TaNbNi (Fddd) by r²SCAN => unscreened free-electron (Drude) plasma energy 2.83 eV, minimum unscreened ħω_p over polarizations 2.53 eV, energy of the lowest plasmon mode 19.91 eV, plasmonic figure of merit −ε′/ε″ at 633 nm 0.11, percentage of solar radiation absorbed by an opaque slab 36 %, daylight transmission at 10 nm thickness 18 %
MgSc2Se3 (Immm) by r²SCAN => unscreened free-electron (Drude) plasma energy 3.88 eV, minimum unscreened ħω_p over polarizations 2.32 eV, energy of the lowest plasmon mode 2.09 eV, width of the transparency window above the plasmon 1.00 eV, plasmonic figure of merit −ε′/ε″ at 633 nm 0.55, percentage of solar radiation absorbed by an opaque slab 55 %
γ-Nb$_{4}$N$_{3}$ (I4/mmm) by r²SCAN => unscreened free-electron (Drude) plasma energy 5.51 eV, minimum unscreened ħω_p over polarizations 4.38 eV, energy of the lowest plasmon mode 17.16 eV, plasmonic figure of merit −ε′/ε″ at 633 nm 0.22, percentage of solar radiation absorbed by an opaque slab 37 %, daylight transmission at 10 nm thickness 16 %
BaPd$_{3}$Ga$_{2}$ (P6/mmm) by r²SCAN => unscreened free-electron (Drude) plasma energy 4.74 eV, minimum unscreened ħω_p over polarizations 2.56 eV, energy of the lowest plasmon mode 11.27 eV, plasmonic figure of merit −ε′/ε″ at 633 nm 0.62, percentage of solar radiation absorbed by an opaque slab 40 %
CaLaB$_{12}$ (P4/mmm) by r²SCAN => unscreened free-electron (Drude) plasma energy 4.07 eV, minimum unscreened ħω_p over polarizations 3.62 eV, energy of the lowest plasmon mode 1.43 eV, width of the transparency window above the plasmon 0.68 eV, percentage of solar radiation absorbed by an opaque slab 60 %, daylight transmission at 10 nm thickness 69 %
Bi3Se4 (R-3m) by r²SCAN+rVV10 => unscreened free-electron (Drude) plasma energy 3.11 eV, minimum unscreened ħω_p over polarizations 1.83 eV, energy of the lowest plasmon mode 7.40 eV, percentage of solar radiation absorbed by an opaque slab 50 %, daylight transmission at 10 nm thickness 16 %, energy width ΔE of the hyperbolic window 0.04 eV
LaCuAl$_{3}$ (I$\bar{4}$m2) by r²SCAN => unscreened free-electron (Drude) plasma energy 4.27 eV, minimum unscreened ħω_p over polarizations 3.65 eV, energy of the lowest plasmon mode 13.58 eV, percentage of solar radiation absorbed by an opaque slab 42 %, daylight transmission at 10 nm thickness 18 %, energy width ΔE of the hyperbolic window 0.00 eV
InSn$_{5}$ (P$\bar{1}$) by r²SCAN => unscreened free-electron (Drude) plasma energy 8.87 eV, minimum unscreened ħω_p over polarizations 8.13 eV, energy of the lowest plasmon mode 13.09 eV, plasmonic figure of merit −ε′/ε″ at 633 nm 1.2, percentage of solar radiation absorbed by an opaque slab 15 %, daylight transmission at 10 nm thickness 10 %
ScIr$_{2}$Sn$_{2}$ (Pmmn) by r²SCAN => unscreened free-electron (Drude) plasma energy 3.82 eV, minimum unscreened ħω_p over polarizations 2.77 eV, energy of the lowest plasmon mode 14.38 eV, percentage of solar radiation absorbed by an opaque slab 50 %, daylight transmission at 10 nm thickness 27 %, energy width ΔE of the hyperbolic window 0.00 eV
PdAgZn$_{5}$ (Imma) by r²SCAN => unscreened free-electron (Drude) plasma energy 5.91 eV, minimum unscreened ħω_p over polarizations 5.10 eV, energy of the lowest plasmon mode 12.15 eV, plasmonic figure of merit −ε′/ε″ at 633 nm 0.57, percentage of solar radiation absorbed by an opaque slab 28 %, daylight transmission at 10 nm thickness 25 %
CaPtCd (Pnma) by r²SCAN => unscreened free-electron (Drude) plasma energy 4.49 eV, minimum unscreened ħω_p over polarizations 4.24 eV, energy of the lowest plasmon mode 10.54 eV, plasmonic figure of merit −ε′/ε″ at 633 nm 0.28, percentage of solar radiation absorbed by an opaque slab 40 %, daylight transmission at 10 nm thickness 31 %
ScZrAg (C2/m) by r²SCAN => unscreened free-electron (Drude) plasma energy 2.61 eV, minimum unscreened ħω_p over polarizations 2.50 eV, energy of the lowest plasmon mode 11.77 eV, plasmonic figure of merit −ε′/ε″ at 633 nm 0.21, percentage of solar radiation absorbed by an opaque slab 39 %, daylight transmission at 10 nm thickness 22 %
Nb$_{2}$WS$_{6}$ (C2/m) by r²SCAN+rVV10 => unscreened free-electron (Drude) plasma energy 1.83 eV, minimum unscreened ħω_p over polarizations 1.02 eV, energy of the lowest plasmon mode 21.79 eV, percentage of solar radiation absorbed by an opaque slab 61 %, daylight transmission at 10 nm thickness 32 %, energy width ΔE of the hyperbolic window 0.22 eV
Y2Pd2Sn (Immm) by r²SCAN => unscreened free-electron (Drude) plasma energy 3.17 eV, minimum unscreened ħω_p over polarizations 2.19 eV, energy of the lowest plasmon mode 12.94 eV, plasmonic figure of merit −ε′/ε″ at 633 nm 0.32, percentage of solar radiation absorbed by an opaque slab 46 %, daylight transmission at 10 nm thickness 34 %
ScCoCuGa (F$\bar{4}$3m) by r²SCAN => unscreened free-electron (Drude) plasma energy 3.85 eV, energy of the lowest plasmon mode 14.69 eV, percentage of solar radiation absorbed by an opaque slab 45 %, daylight transmission at 10 nm thickness 33 %, mean interband ε″ (800–2500 nm) 37
Mo$_{3}$Al$_{2}$GeSi$_{3}$ (C2) by r²SCAN => unscreened free-electron (Drude) plasma energy 2.68 eV, minimum unscreened ħω_p over polarizations 2.15 eV, energy of the lowest plasmon mode 20.75 eV, percentage of solar radiation absorbed by an opaque slab 54 %, daylight transmission at 10 nm thickness 22 %, energy width ΔE of the hyperbolic window 0.00 eV
BiAuTe (P3m1) by r²SCAN+rVV10 => unscreened free-electron (Drude) plasma energy 5.34 eV, energy of the lowest plasmon mode 11.11 eV, plasmonic figure of merit −ε′/ε″ at 633 nm 1.3, percentage of solar radiation absorbed by an opaque slab 20 %, daylight transmission at 10 nm thickness 15 %, energy width ΔE of the hyperbolic window 0.00 eV
ScNi4Sb (F-43m) by r²SCAN => unscreened free-electron (Drude) plasma energy 1.62 eV, minimum unscreened ħω_p over polarizations 1.57 eV, percentage of solar radiation absorbed by an opaque slab 39 %, daylight transmission at 10 nm thickness 12 %, mean interband ε″ (800–2500 nm) 41
ZrIn2 (Cmmm) by r²SCAN => unscreened free-electron (Drude) plasma energy 3.78 eV, minimum unscreened ħω_p over polarizations 3.04 eV, energy of the lowest plasmon mode 13.54 eV, percentage of solar radiation absorbed by an opaque slab 44 %, daylight transmission at 10 nm thickness 19 %, energy width ΔE of the hyperbolic window 0.00 eV
NiRu$_{5}$Al$_{6}$ (Immm) by r²SCAN => unscreened free-electron (Drude) plasma energy 5.15 eV, minimum unscreened ħω_p over polarizations 4.62 eV, energy of the lowest plasmon mode 23.16 eV, percentage of solar radiation absorbed by an opaque slab 40 %, daylight transmission at 10 nm thickness 40 %, energy width ΔE of the hyperbolic window 0.00 eV
Sc$_{4}$Co$_{2}$CuGa (R$\bar{3}$m) by r²SCAN => unscreened free-electron (Drude) plasma energy 3.82 eV, minimum unscreened ħω_p over polarizations 3.53 eV, energy of the lowest plasmon mode 13.64 eV, percentage of solar radiation absorbed by an opaque slab 47 %, daylight transmission at 10 nm thickness 32 %, energy width ΔE of the hyperbolic window 0.00 eV
Rh$_{4}$PtGa (Cmmm) by r²SCAN => unscreened free-electron (Drude) plasma energy 4.92 eV, minimum unscreened ħω_p over polarizations 3.88 eV, energy of the lowest plasmon mode 21.87 eV, plasmonic figure of merit −ε′/ε″ at 633 nm 0.69, percentage of solar radiation absorbed by an opaque slab 26 %, daylight transmission at 10 nm thickness 14 %
BaSrMgAl (F$\bar{4}$3m) by r²SCAN => unscreened free-electron (Drude) plasma energy 3.62 eV, energy of the lowest plasmon mode 9.47 eV, plasmonic figure of merit −ε′/ε″ at 633 nm 0.22, percentage of solar radiation absorbed by an opaque slab 41 %, daylight transmission at 10 nm thickness 28 %, mean interband ε″ (800–2500 nm) 25
La$_{3}$Zr$_{7}$Ir$_{4}$ (C2/m) by r²SCAN => unscreened free-electron (Drude) plasma energy 2.23 eV, minimum unscreened ħω_p over polarizations 2.07 eV, energy of the lowest plasmon mode 13.62 eV, plasmonic figure of merit −ε′/ε″ at 633 nm 0.14, percentage of solar radiation absorbed by an opaque slab 42 %, daylight transmission at 10 nm thickness 26 %